Calculated properties

Nb₂NiSe₆ in No. 12 by r2SCAN+rVV10 → shear modulus 20.8 GPa, E 53.4 GPa, Poisson ratio (ν) 0.28, ρ 6.09 g/cm^3, bulk modulus under hydrostatic loading 32.3 GPa, universal elastic anisotropy index 4.2
zincblende gallium monoarsenide in No. 216, Fe_Ga center by r2SCAN with HSE06 band edges → full width at half maximum of the emission band at 300 K for electron capture at charge 0 0.20 eV
Fm3̄m ScAs (100)/F4̄3m BeSe (100) contact by r2SCAN+rVV10 with HSE06 band edges (remark: this method failed a lab check: a barrier's change between two metals on one substrate) → Schottky barrier height for electrons 2.39 eV, Schottky barrier height for holes 0.95 eV
AgCdRbSe₂ in No. 67 by r2SCAN+rVV10 → energy above the ground-state hull 22 meV atom⁻¹, cohesion energy 2.94 eV atom⁻¹, ρ 5.39 g/cm^3